Compound, Space group, Theory, Cell volume [Å³], Number of atoms in the cell, Volume per atom [Å³]
monoclinic Na2PtO3, C2/m, LDA+U, 259.7, 24, 10.82